Computed values

[PBEsol] magnesiochromite (Cr2MgO4) (remark: not the ground state): conventional cell volume = 577.9 Å³, number of atoms in the cell = 56, volume per atom = 10.32 Å³